Calculated properties

Compound & Space group & Functional & Result \\
\hline
tin(II) oxide (SnO) & No. 216 & rev-vdW-DF2 & unit cell volume 161.2 Å³; number of formula units Z 4; volume per atom 20.15 Å³ \\
VMn$_2$Ga & No. 123 & PET-OMat-S (machine-learned potential) & unit cell volume 50.36 Å³; number of formula units Z 1 \\